DFT results

Crystal; Symmetry; Theory; Electronic specific heat coefficient [mJ/(mol K²)]
ZrRuC; P-62m, #189; PBEsol+DMFT; 3.744
V3Cr; P4/mmm, #123; PBEsol+DMFT; 16.940